| Formula | Space group | Method | Niobium electric field gradient (V_zz) [×10²¹ V/m²] | Magnitude of the Nb quadrupole coupling constant [MHz] | Highest nuclear quadrupole resonance frequency of niobium [MHz] | Zinc electric field gradient (V_zz) [×10²¹ V/m²] | Zn quadrupolar asymmetry parameter η_Q |
|---|---|---|---|---|---|---|---|
| Nb2IrZn | Pmmm | r²SCAN | -4.15 | 32.1 | 5.33 | 3.78 | 0.52 |